Ge2 S2 Sn1 Te1 (P3m1, No. 156) by PBEsol => unit cell volume (Z = 1) 137.1 Å³